Task: estimate the HSE result for Sn2GeSi6C (#8).
Answer: cell volume 414.5 Å³, number of formula units Z 2 and volume per atom 20.73 Å³

Task: estimate the r²SCAN result for GeSiSe4 (#14).
Answer: cell volume (48 atoms) 1513 Å³

Task: estimate the LDA result for Rb2HfCl4Br2 (#12) (remark: doubtful).
Answer: cell volume (18 atoms) 487.5 Å³

Q: What does r2SCAN+rVV10 give for PbAtI (#8)?
A: The cell volume is 1044 Å³ and the number of formula units Z is 8.

Task: estimate the PET-OMat-S (machine-learned potential) result for Ga4As2BiP (#82).
Answer: cell volume 402.9 Å³, number of formula units Z 2 and volume per atom 25.18 Å³

Task: estimate the rigid-ion Morse (force field) result for Sn3GeO8 (#25).
Answer: cell volume (24 atoms) 271.5 Å³

Task: estimate the HSE result for Co4CdIn3 (#123).
Answer: cell volume (8 atoms) 116.7 Å³

Q: What does rigid-ion Morse (force field) give for BaAl2ZrO6 (#155)?
A: The cell volume (hexagonal axes, 30 atoms) is 327.7 Å³.

Q: What does PET-MAD-S 1.6 (machine-learned potential) give for Cs2SiF6 (Fm-3m)?
A: The cell volume (36 atoms) is 701.1 Å³ and the volume per atom is 19.47 Å³.

Q: What does rev-vdW-DF2 give for Cs2CuInCl6 (Fm-3m)?
A: The cell volume is 1082 Å³ and the number of formula units Z is 4.

Q: What does PET-MAD-S 1.6 (machine-learned potential) give for Ti2GaC MAX phase (P63/mmc)?
A: The cell volume is 109.1 Å³ and the number of atoms in the cell is 8.

Q: What does GGA-PBEsol give for FeCo3Ni2 (#156)?
A: The cell volume (12 atoms) is 125.4 Å³.

Task: estimate the r²SCAN result for tetragonal TlInTe2 (#140).
Answer: cell volume (Z = 4) 540.6 Å³

Q: What does GGA-PBE give for In (#141) (remark: doubtful)?
A: The cell volume is 112.9 Å³ and the number of atoms in the cell is 4.

Q: What does r²SCAN give for LiLaAg2P2 (#164)?
A: The cell volume (Z = 1) is 113.0 Å³ and the volume per atom is 18.83 Å³.

Task: estimate the HSE result for Ba2MgMoO6 (Fm-3m).
Answer: cell volume (40 atoms) 526.6 Å³

Q: What does r²SCAN give for SrAg2AlGe (#5)?
A: The cell volume is 217.0 Å³ and the number of atoms in the cell is 10.

Task: estimate the GGA-PBEsol result for B20 CrSi.
Answer: cell volume (8 atoms) 94.03 Å³

Q: What does MACE-MPA-0 (machine-learned potential) give for Ca2ZrTiO6 (#25)?
A: The cell volume is 143.1 Å³ and the number of formula units Z is 1.

Task: estimate the LDA result for PbCdI4 (#123).
Answer: cell volume (Z = 1) 218.2 Å³

Task: estimate the rigid-ion Morse (force field) result for MgZnO2 (#8).
Answer: cell volume 379.0 Å³ and number of atoms in the cell 32

Q: What does r²SCAN give for LiMgTi2TaC2O3 (#160)?
A: The cell volume (hexagonal axes, 30 atoms) is 299.7 Å³.

Q: What does MACE-MPA-0 (machine-learned potential) give for InB6P2Sb5 (#160)?
A: The cell volume (hexagonal axes, 42 atoms) is 784.9 Å³.

Q: What does PET-OMat-S (machine-learned potential) give for TaPtZn2 (#99)?
A: The cell volume (Z = 1) is 61.76 Å³.